NbIr2 [C2/m] was studied in HISS, where its volume of the conventional unit cell equals 180.1 Å³ and its number of atoms in the cell equals 12. V2W3O14 [R-3m] was studied in r²SCAN+U+rVV10, where its conventional cell volume (hexagonal axes, 57 atoms) equals 783.8 Å³ and its volume per atom equals 13.75 Å³. Within DFT-r2SCAN, YLu3Zr2P6 [Amm2] is found to have a volume of the conventional unit cell (24 atoms) of 486.5 Å³. Within DFT-PBEsol, Ca3AlN [Pm-3m] is found to have a unit-cell volume (5 atoms) of 114.0 Å³. BaCoPtO4 [P-1] was studied in r²SCAN+U, where its unit cell volume equals 770.0 Å³, its number of formula units Z equals 8 and its volume per atom equals 13.75 Å³. Within PBEsol+U, CrSbF6 [R-3] is found to have a unit cell volume (hexagonal axes, 24 atoms) of 316.2 Å³. HfTiSe2Te2 [P2/m] was studied in rVV10, where its conventional cell volume equals 162.7 Å³ and its number of formula units Z equals 1. ordered Ge0.25Si0.75O2 [Cmmm] was studied in PBEsol+D3(BJ), where its unit cell volume (24 atoms) equals 197.2 Å³. MoPt3 [Pm-3m] was studied in MACE-MPA-0 (machine-learned potential), where its volume of the conventional unit cell (Z = 1) equals 62.88 Å³. Within DFT-r2SCAN, KAu3Sn3 [Pmmn] is found to have a volume of the conventional unit cell of 340.6 Å³ and a number of atoms in the cell of 14. Within PET-MAD-S 1.6 (machine-learned potential), W6PtAl [Pm-3] is found to have a conventional cell volume of 125.1 Å³, a number of formula units Z of 1 and a volume per atom of 15.63 Å³. Within DFT-r2SCAN, ordered Mg0.2Cd0.4Hg0.4Se [I-4m2] is found to have a volume of the unit cell of 572.8 Å³ and a number of atoms in the cell of 20.